{"formula": "LiPa2TaO8", "sg": "P-42m, tetragonal", "xc": "r2SCAN", "magnetic moment [μB/formula unit]": 0.00}
{"formula": "GdRh2", "sg": "Fd-3m, cubic", "xc": "revPBE", "net magnetic moment [μB/formula unit]": 7.01}
{"formula": "Mn2PdZn", "sg": "P4/mmm, tetragonal", "xc": "PBEsol", "remark": "not the ground state", "total spin moment per formula unit [μB]": 7.73}
{"formula": "CsScFeF6", "sg": "Imma, orthorhombic", "xc": "PBE+U", "magnetic moment [μB per formula unit]": 0.00}
{"formula": "Mn2TiO6", "sg": "P42/mnm", "xc": "HSE06", "magnetic moment [μB/formula unit]": 0.00}
{"formula": "Mo6ZnP", "sg": "Pm-3, cubic", "xc": "r2SCAN", "total magnetic moment [μB per formula unit]": 0.00}
{"formula": "Li3YAs2", "sg": "P-3m1, trigonal", "xc": "r2SCAN", "total spin moment [μB/formula unit]": 0.00}
{"formula": "MgZr2Co2", "sg": "Immm, orthorhombic", "xc": "r2SCAN", "magnetic moment [μB/formula unit]": 0.00}
{"formula": "CsCuSnO3", "sg": "Cmcm, orthorhombic", "xc": "r²SCAN+rVV10", "magnetic moment per formula unit [μB]": 0.00}
{"formula": "Ba3LaCuAs4", "sg": "Pm, monoclinic", "xc": "r2SCAN", "net magnetic moment [μB/formula unit]": 0.00}
{"formula": "La3CoAl2O9", "sg": "P4/mmm, tetragonal", "xc": "PBEsol", "remark": "another spin order may be lower", "net magnetic moment [μB/formula unit]": 1.11}
{"formula": "Na2VBr4", "sg": "Cmmm, orthorhombic", "xc": "r²SCAN+U+rVV10", "net magnetic moment [μB/formula unit]": 3.00}